OFR2 run on tetragonal iridium gallium boride Ir₂GaB₂ (I4/mmm) finished: density of electronic states g(E) within roughly 0.2 eV on either side of the Fermi level = 0.408 states/eV per atom
DFT-PBEsol run on trigonal Nb₂Ti₃V₄ intermetallic (P-3m1), -1% biaxial strain in the (0001) plane finished: density of electronic states g(E) within roughly 0.2 eV on either side of the Fermi level = 1.359 states/eV per atom, strain energy per atom = 1.889 meV/atom, average in-plane normal stress (+ tensile, − compressive) = -1.715 GPa